First-principles data

When MgRhZn2 (space group P4/mmm, tetragonal) is calculated with r2SCAN, the elastic constant (C11) is 148 GPa, the elastic constant (C12) is 104 GPa, the elastic constant (C13) is 104 GPa, the elastic constant (C33) is 155 GPa, the elastic constant (C44) is 76.8 GPa and the elastic constant (C66) is 73.7 GPa. When the CsCl-type AgF(210) surface (terminated by a half layer of F, with Ag beneath) is calculated with r2SCAN, the tensile surface stress averaged over directions is 0.7 N/m. When C6H6AgClO4 (space group Cmcm, orthorhombic) is calculated with r2SCAN+rVV10, the bulk modulus is 23 GPa. When Fe2Pd8Te (space group C2/m, monoclinic) is calculated with r2SCAN, the magnetisation is 0.58 T and the spin polarisation at Fermi level is -36 %. When I4/mmm Pt2Si(112) on P4/nmm SrHCl(001) is calculated with r2SCAN+rVV10, the shortest distance across is 3.01 Å and the interface dipole is 0.32 eV. When C20H17NO2 (space group P1, triclinic) is calculated with r2SCAN+rVV10, the mean Bader basin volume (C) is 9.7 Å³, the mean Bader basin volume (H) is 6.6 Å³, the mean Bader basin volume (O) is 14.6 Å³ and the mean Bader basin volume (N) is 14.6 Å³. When Ba3Al2N4 (space group C2/c, monoclinic) (T = 600 K) is calculated with r2SCAN, the frequency below which heat is carried (50%) is 76 cm-1 and the frequency below which heat is carried (90%) is 445 cm-1. When Sc5Zr5As6 (space group Amm2) is calculated with r2SCAN, the formation energy is -1.19 eV per atom. We ran r2SCAN on NaAlTe2 (space group C2, monoclinic) and found that its static dielectric constant is 5.0. We ran r2SCAN on RuN2 (space group Pnnm) and found that its rms displacement at 298 K (Ru, a) is 0.047 Å, its rms displacement at 298 K (Ru, b) is 0.046 Å, its rms displacement at 298 K (Ru, c) is 0.058 Å, its rms displacement at 298 K (N, a) is 0.055 Å, its rms displacement at 298 K (N, b) is 0.059 Å and its rms displacement at 298 K (N, c) is 0.065 Å. When Ag2PdSnF8 (space group P-1, triclinic) is calculated with r2SCAN, the electron mass (at 3° from [1−10]) is 1.6 m_e and the electron mass (at 2° from [110]) is 12 m_e. When MnAlCr4S8 (space group F-43m, cubic) is calculated with r2SCAN, the site moments (Mn) is -3.99 μB and the site moments (Cr) is 2.85 μB. We ran r2SCAN+rVV10 on Na2TlTbCl6 (space group R3) and found that its volume is 27.7 Å³ per atom. When Ti2Pd9Zn (space group P4/mmm, tetragonal) is calculated with r2SCAN, the elastic constant (C11) is 238 GPa, the elastic constant (C12) is 154 GPa, the elastic constant (C13) is 159 GPa, the elastic constant (C33) is 229 GPa, the elastic constant (C44) is 102 GPa and the elastic constant (C66) is 101 GPa. We ran r2SCAN on Sr3Ga4Si2 (space group C2/m) and found that its mean Bader basin volume (Sr) is 20.3 Å³, its mean Bader basin volume (Ga) is 25.4 Å³ and its mean Bader basin volume (Si) is 28.9 Å³. When a silicon-for-gallium substitution in Bi3GaS6 (space group Cmc2_1, orthorhombic) (in the growth environment that most promotes this defect) is calculated with r2SCAN+rVV10 with HSE06 band edges, the formation energy with Fermi level at valence band top (charge +1) is -1.40 eV, the formation energy with Fermi level at valence band top (charge 0) is 0.74 eV and the formation energy with Fermi level at valence band top (charge -1) is 2.97 eV. We ran r2SCAN with HSE06 band edges on C on O's site in Sc2Mo3O12 (space group Pbcn) (site 8d at 0.17 0.36 0.2) (remark: further charges may be stable) and found that its transition level above valence band (+2/+1) is 3.34 eV, its transition level below conduction band (+2/+1) is 1.80 eV, its transition level above valence band (+1/0) is 3.39 eV, its transition level below conduction band (+1/0) is 1.76 eV, its transition level above valence band (0/-1) is 3.66 eV and its transition level below conduction band (0/-1) is 1.48 eV. We ran r2SCAN+rVV10 on TaPdTe5 (space group Cmcm, orthorhombic) and found that its resistivity times mean free path along worst axis is 303 ×10⁻¹⁶ Ω m². When the neutral arsenic vacancy in HfTiAsP (space group P6_3mc, hexagonal) (calculated in a cell of 32 atoms) is calculated with HLE17, the density of states within about 0.4 eV of the Fermi level is 0.541 states/eV per atom. When NaBaAsS3 (space group P2_1/c, monoclinic) is calculated with r2SCAN+rVV10, the mean Bader charge (Na) is 0.86 e, the mean Bader charge (Ba) is 1.50 e, the mean Bader charge (As) is 0.79 e and the mean Bader charge (S) is -1.05 e. When Rh3AgCu2Al2 (space group Pmmm, orthorhombic) is calculated with r2SCAN+rVV10, the volume is 13.2 Å³ per atom. We ran r2SCAN+rVV10 on R-3c LaAlO3(11-20) on Ia-3 Y2O3(110) and found that its work of separation is 1.54 J/m², its shortest distance across is 2.19 Å and its interface dipole is 1.88 eV. We ran r2SCAN on Ca3Pd4Al7 (space group C2/m) and found that its shear modulus is 39.8 GPa, its Young's modulus is 104 GPa, its Poisson ratio is 0.30, its density is 4.67 g/cm³, its hydrostatic bulk modulus is 87.1 GPa and its universal anisotropy index is 0.55. When the MgBeSn2P4(110) surface (space group I-4, tetragonal) (BeSnP2-terminated, with P beneath, from the bulk band edges) is calculated with r2SCAN, the surface ionization energy is 5.74 eV. When HfCrSi (space group Pnma, orthorhombic) is calculated with r2SCAN, the highest mode slope is 4.2 cm-1/GPa, the highest mode Gruneisen parameter is 1.43, the least Gruneisen parameter of modes from 50 cm-1 is 1.0 and the bulk modulus is 132 GPa. We ran r2SCAN+rVV10 on La4PtAsTe2 (space group P2/m, monoclinic) and found that its shear modulus is 27.2 GPa, its Young's modulus is 71.3 GPa, its Poisson ratio is 0.31, its density is 7.17 g/cm³, its hydrostatic bulk modulus is 62.0 GPa and its universal anisotropy index is 0.60. We ran HSE06 on NiSb2F8 (space group C2/c, monoclinic) and found that its theoretical band gap is 5.77 eV. When Cu2NiSbS4 (space group I-42m, tetragonal) is calculated with r2SCAN, the mean Bader basin volume (Cu) is 13.6 Å³, the mean Bader basin volume (Ni) is 12.8 Å³, the mean Bader basin volume (Sb) is 21.4 Å³ and the mean Bader basin volume (S) is 23.1 Å³. We ran r2SCAN+U on Ba2FeGe2O7 (space group P-42_1m, tetragonal) and found that its highest mode slope is 8.9 cm-1/GPa, its highest mode Gruneisen parameter is 0.85, its least Gruneisen parameter of modes from 50 cm-1 is -1.0 and its bulk modulus is 80 GPa. When B3PN2 (space group Cmcm) is calculated with vdW-DF, the hole mass (harmonic mean over directions) is 0.295 m_e. When VMnRh2 (space group P4/mmm, tetragonal) is calculated with r2SCAN, the mean interband ε2 from 800 to 2500 nm is 37. We ran r2SCAN with HSE06 band edges on N on Ga's site in Ga2AlN3 (space group Imm2) and found that its transition level above valence band (+2/+1) is 0.73 eV, its transition level below conduction band (+2/+1) is 3.03 eV, its transition level above valence band (+1/0) is 2.20 eV, its transition level below conduction band (+1/0) is 1.57 eV, its transition level above valence band (0/-1) is 2.21 eV and its transition level below conduction band (0/-1) is 1.56 eV.